With r2SCAN+rVV10 with HSE06 band edges, we obtain for wolframite NiWO4(120) grown on orthorhombic FeP2(010) a valence-band offset (NiWO4 minus FeP2) of -1.79 eV and a conduction-band offset (NiWO4 minus FeP2) of 0.49 eV.